Simulation summary

compound, space group, system, experiment, method, remark, result
HoNiGe, Pnma, -, -, r²SCAN, -, permittivity at 633 nm (ε1) 2.6; permittivity at 633 nm (ε2) 16
NaLi2As, R3m, -, -, r²SCAN, -, calculated smallest direct gap 0.810 eV
Ba2ZnSb2 (barium zinc antimonide), "Ibam, #72", -, -, r2SCAN+rVV10, -, electron effective mass 0.84 m_e
La-In compound LaIn3, "P6_3/mmc, #194", -, "LaIn3 (AuCu3 type, Pm-3m): formation enthalpy = -209 kJ/mol, or -0.542 eV/atom (298 K, calorimetry)", r²SCAN, -, formation energy -0.60 eV/atom
C3H7MgNO7, "P2_12_12_1, #19", -, -, HSE, -, calculated band gap 6.66 eV
Ca-Ni-Zn compound CaNi5Zn7, "Imm2, #44", "(101) facet, spin-paired calculation", -, r²SCAN, -, surface energy 1.42 J/m2
β-ReCl4, -, -, -, r2SCAN+rVV10, -, shear modulus 12.2 GPa; Young's modulus 29.7 GPa; Poisson ratio 0.22; density 4.59 g/cm³; hydrostatic bulk modulus 15.5 GPa; universal anisotropy index 1.1
CsSrPSe4, P21/m, -, -, r2SCAN+rVV10 shifted to the HSE06 gap, -, refractive index at long wavelengths 2.19; electronic permittivity 4.81; refractive index at 589 nm 2.31; birefringence at long wavelengths 0.076; birefringence at 589 nm 0.103; onset of direct absorption at 1 per μm 2.96 eV
Pt(111)/Bi2Se3(0001) interface, -, -, -, r2SCAN+rVV10, this method failed a lab check: work of separation, work of separation 1.15 J/m²
Fe0.75Ti2.25AlC, "Pm-3m, #221", random alloy, -, r²SCAN, -, mean sizes of spin moments in atomic spheres (Fe) 2.49 μB; mean sizes of spin moments in atomic spheres (Ti) 0.09 μB
monoclinic AlNbO4, -, -, -, DFT-LDA, doubtful: it includes the strain energy of another functional's geometry, formation energy -3.22 eV/atom
TaVP4 (tantalum vanadium phosphide), "Cm, #8", -, -, r²SCAN, -, field gradient Vzz (Ta) -10.3 ×10²¹ V/m²; field gradient's asymmetry (Ta) 0.84; quadrupole coupling size (Ta) 786 MHz; highest NQR line (Ta) 156 MHz; field gradient Vzz (V) 3.26 ×10²¹ V/m²; field gradient's asymmetry (V) 0.88
Ca-Pd-Pt-Ag compound Ca4PdPt2Ag, "R-3m, #166", -, -, r²SCAN, -, formation energy -0.74 eV/atom
GaP0.125As0.875/GaP0.5As0.5 heterostructure (substrate: GaAs(001)), -, -, -, HSE06 + spin-orbit coupling, -, electron barrier from the first layer into the second 0.221 eV; hole barrier from the first layer into the second 0.112 eV; calculated first layer's gap 1.401 eV; calculated second layer's gap 1.734 eV
M'-type YTaO4, -, Ta interstitial (Ta_{i}), -, DD-RSH-CAM, -, transition level above valence band (+5/+4) 3.36 eV; transition level below conduction band (+5/+4) 3.57 eV; transition level above valence band (+4/+3) 3.87 eV; transition level below conduction band (+4/+3) 3.06 eV; transition level above valence band (+3/+2) 3.97 eV; transition level below conduction band (+3/+2) 2.96 eV
Sc-Ag-Sn compound ScAgSn, "P-62m, #189", -, -, r2SCAN + spin-orbit coupling, "The undoped crystal's own electrons and holes change the coefficient by 10 μV/K or more up to 10²¹ per cm³ at 300 K, up to 10²¹ at 600 K and up to 10²¹ at 900 K, and the second set's often at heavier doping and lower temperature too. Those values, of which some even have their sign reversed, hang on the overlap, and on giving electrons and holes the same relaxation time. r2SCAN can close a real gap. HSE06 gives these bands no gap", "undoped conductivity over relaxation time (a, 300 K) 34 ×10¹⁸ per Ω m s; undoped conductivity over relaxation time (a, 600 K) 34 ×10¹⁸ per Ω m s; undoped conductivity over relaxation time (a, 900 K) 36 ×10¹⁸ per Ω m s; undoped conductivity over relaxation time (c, 300 K) 76 ×10¹⁸ per Ω m s; undoped conductivity over relaxation time (c, 600 K) 79 ×10¹⁸ per Ω m s; undoped conductivity over relaxation time (c, 900 K) 85 ×10¹⁸ per Ω m s"
ordered In0.25Al0.75Sb, "Pmn2_1, #31", -, -, r²SCAN, -, density 4.61 g/cm³; energy above competing phases 9 meV/atom; cohesive energy 3.18 eV/atom
V4CrMo5, Amm2, -, -, GGA-PBEsol, -, bulk modulus 248 GPa
Sc-In-Sn compound Sc6InSn, "P4/mmm, #123", -, -, r²SCAN, -, states at the Fermi level per eV per atom of its element (Sc 3d) 0.74; states at the Fermi level per eV per atom of its element (In 5s) 0.010; states at the Fermi level per eV per atom of its element (In 5p) 0.39; states at the Fermi level per eV per atom of its element (Sn 5s) 0.006; states at the Fermi level per eV per atom of its element (Sn 5p) 0.24
TiVO4 (titanium vanadium oxide), "C2/m, #12", "(001) facet, outermost layer O, subsurface VO, from the bulk band edges", -, r2SCAN+U, -, surface electron affinity 5.80 eV
Ba2YbSbO6, Fm-3m, at 600 K, -, r²SCAN, -, median free path (heat carriers) 8.6 nm; median speed (heat carriers) 2.9 km/s; median lifetime (heat carriers) 3.6 ps
V-Pd-Pt compound V2PdPt, "P4/mmm, #123", -, -, r²SCAN, -, field gradient Vzz (V) 2.06 ×10²¹ V/m²; field gradient's asymmetry (V) 0.14; quadrupole coupling size (V) 2.59 MHz; highest NQR line (V) 0.554 MHz; field gradient Vzz (Pd) 1.06 ×10²¹ V/m²; field gradient's asymmetry (Pd) 0.00
Ga2AlAs2P, "Imm2, #44", -, -, r²SCAN, -, calculated smallest direct gap 1.829 eV
Hf2CuGa, Fm-3m, -, -, HSE, doubtful, mean Fermi velocity 3.331 10⁵ m/s
C4H4CaO6, "C2/c, #15", "Cl-on-O substitution (Cl_{O}), 8f site, fractional coordinates 0.1, 0.46, 0.8", -, DD-RSH-CAM, -, transition level above valence band (+1/0) 5.63 eV; transition level below conduction band (+1/0) 3.47 eV
Ti-Ru-Al compound TiRuAl2, "F-43m, #216", -, -, HSE, -, calculated least direct gap 0.86 eV; calculated band gap with spin-orbit coupling 0.85 eV
Ca6Ge2O, "Fm-3m, #225", constrained to the Ca6Sn2O lattice, -, SevenNet-l3i5 (machine-learned potential), -, lowest optical phonon at the zone centre (negative if imaginary) -84.12 cm⁻¹
BaAgP, P63/mmc, "(10-12) surface, ending in AgP over 2 Ba", -, r2SCAN+rVV10, -, surface energy 0.81 J/m2
AgInSiS4, "I-4, #82", -, -, r²SCAN, -, mean Bader charge (Ag) 0.46 e; mean Bader charge (In) 1.37 e; mean Bader charge (Si) 2.69 e; mean Bader charge (S) -1.13 e
Rb4Cu2SbP, Amm2, -, -, r2SCAN+rVV10, -, energy above hull 26 meV/atom; cohesive energy 2.63 eV/atom; density 4.04 g/cm³; formation energy with spin-orbit coupling -0.393 eV/atom
Ni7(PO4)6, "P-1, #2", -, -, r2SCAN+U+rVV10, -, density 4.19 g/cm³; energy above competing phases 88 meV/atom; states at Fermi level 0.24 per eV per atom
La3NiAlS7 (lanthanum nickel aluminum sulfide), "P6_3, #173", "P-on-S substitution (P_{S}) (site 3 of 3), 1 out of 28", -, r2SCAN+rVV10, not the ground state, calculated widest gap near the Fermi level 0.705 eV; calculated gap between filled and empty levels 0.705 eV